[hybrid DFT (HSE06)] monoclinic ZrO₂, Al replacing Zr paired with La replacing Zr (remark: the host may rearrange around Al_Zr–La_Zr(0)): net spin moment (charge 0) = 0 μB
[hybrid DFT (HSE06)] zinc-blende SiGe, C replacing Si paired with P replacing Si, compositionally ordered alloy (remark: C_Si–P_Si(+1) can rearrange into a lower defect): net spin moment (charge +1) = 0 μB